Simulation summary

- γ-zirconium monohydride: r2SCAN size of the H NMR quadrupolar coupling C$_{Q}$ 0.0063 MHz, highest nuclear quadrupole resonance frequency of hydrogen 0.0047 MHz
- aragonite (calcium carbonate), Li at the Ca position, at the chemical potential limit most favorable to the defect: r2SCAN with HSE06 band edges (remark: further charges may be stable) formation energy (charge 0, Fermi level at VBM) 1.48 eV, formation energy (charge -1, Fermi level at VBM) 3.20 eV
- Ba$_{3}$AgBiO$_{6}$ in R$\bar{3}$c, #167: r2SCAN average self-force constant of Ag 50 N/m, average self-force constant of Ba 99 N/m, average self-force constant of Bi 446 N/m, average self-force constant of O 114 N/m
- BaCaCO$_{3}$F$_{2}$ in P6$_{3}$/mmc, #194: r2SCAN+D4 frequency of the lowest Γ-point optical mode (negative values denote imaginary frequencies) 66.90 1/cm, average high-frequency dielectric constant 2.697, directionally averaged long-wavelength refractive index 1.642, birefringence n$_{∥}$ − n$_{⊥}$ relative to the optic axis -0.090
- non-crystalline AlHfON (26.5 at.% Al, 11.9 at.% Hf, 57.9 at.% O and 3.7 at.% N): r2SCAN+rVV10 (remark: a learned potential made the glass) mass density (ρ) 5.574 g/cc, modulus of elasticity 162.070 GPa, mean coordination of the cations 5.017, mean bond distance 1.922 Å, ΔE$_{form}$ -3.259 eV atom⁻¹
- Cr$_{2}$N (dichromium nitride) in P$\bar{3}$1m, #162: AM05 formation energy from the elements -0.5 eV atom⁻¹; vs experiment: formation enthalpy = -30.5 kcal/mol (298 K)
- Sr$_{6}$Zn$_{5}$ in Immm, #71: r2SCAN bulk modulus B$_{0}$ 24 GPa
- Sc$_{5}$As$_{3}$Te$_{2}$ in R$\bar{3}$m, #166: r2SCAN formation energy from the elements -1.6 eV atom⁻¹
- RbBiS2 in R-3m, holes: HSE06 + SOC maximum power factor per unit relaxation time (PF/τ) at 300 K 65 ×10¹⁰ W/(m K² s), maximum power factor per unit relaxation time (PF/τ) at 600 K 84 ×10¹⁰ W/(m K² s), maximum power factor per unit relaxation time (PF/τ) at 900 K 86 ×10¹⁰ W/(m K² s)
- Tl$_{3}$ScF$_{6}$ in Fm$\bar{3}$m, #225, holes: HSE06 + SOC thermopower at 600 K for a doping level of 1e+18 cm⁻³ 756 uV/K, thermopower at 600 K for a doping level of 1e+19 cm⁻³ 558 uV/K, thermopower at 600 K for a doping level of 1e+20 cm⁻³ 360 uV/K, thermopower at 600 K for a doping level of 1e+21 cm⁻³ 167 uV/K
- olivine-type CaMgGeO$_{4}$: r2SCAN specific heat c at T = 300 K 0.661 J/g·K
- Ta$_{2}$Nb$_{5}$ in R$\bar{3}$m, #166: r2SCAN worst-axis ρ$_{0λ}$ 5.04 ×10⁻¹⁶ Ω m²